Sr2RuSnO6 (P4/mbm)
functional: DFT-PBEsol
cell volume V (20 atoms): 250.1 Å³
volume per atom: 12.50 Å³

K4Ce3PuSe8 (R-3m)
functional: r²SCAN+rVV10
volume of the conventional unit cell (hexagonal axes): 1480 Å³
number of formula units Z: 3
volume per atom: 30.84 Å³

Ti3Co2Au (P4/mmm)
functional: DFT-r2SCAN
volume of the conventional unit cell (6 atoms): 87.12 Å³

BaHfAs2O8 (C2/m)
functional: DFT-PBEsol
unit cell volume (Z = 2): 378.9 Å³
volume per atom: 15.79 Å³